First-principles data

Crystal & Space group & Theory & Result \\
\hline
YCoSn2 & Cmcm & r2SCAN & single-crystal elastic constant C44 32.8 GPa; single-crystal elastic constant C55 76.1 GPa; single-crystal elastic constant C66 44.6 GPa \\
MoAl2Cu & Pmmm, no. 47 & HSE06 & calculated bandgap 0.00 eV \\
Y2NiIn2Sn4 & Cmmm, no. 65 & r2SCAN & main component Vzz of the EFG tensor at Y 0.99 ×10²¹ V/m²; EFG asymmetry parameter η at the Y site 0.20; main component Vzz of the EFG tensor at Ni -0.71 ×10²¹ V/m²; EFG asymmetry parameter η at the Ni site 0.97; absolute value of the nuclear quadrupole coupling constant of nickel 2.76 MHz; highest NQR transition frequency for Ni 1.58 MHz \\
Fe2NbS3 & P2_1/m, no. 11 & r2SCAN+rVV10 & D(EF) 0.18 per eV per atom \\
Pt7Si & Fm-3m, no. 225 & r2SCAN & volume per atom 15.0 Å³ per atom \\
LaRhCuP2 & I-4m2, no. 119 & r2SCAN & main component Vzz of the EFG tensor at Cu 1.29 ×10²¹ V/m²; EFG asymmetry parameter η at the Cu site 0.00; absolute value of the nuclear quadrupole coupling constant of copper 6.87 MHz; highest NQR transition frequency for Cu 3.44 MHz; main component Vzz of the EFG tensor at P 7.56 ×10²¹ V/m²; EFG asymmetry parameter η at the P site 0.02 \\
TaNbCN & P-6m2, no. 187 & SevenNet-0 (machine-learned potential) & GH 120.7 GPa; polycrystalline Young's modulus (Hill) 316.5 GPa; elastic stiffness c11 424.2 GPa; elastic stiffness c12 161.1 GPa; elastic stiffness c13 187.2 GPa; elastic stiffness c33 651.7 GPa \\
AuZnAl4 & P4/mmm, no. 123 & r2SCAN & imaginary part of the dielectric constant due to interband transitions at 3 eV 28; imaginary part of the dielectric constant due to interband transitions at 5 eV 5.5 \\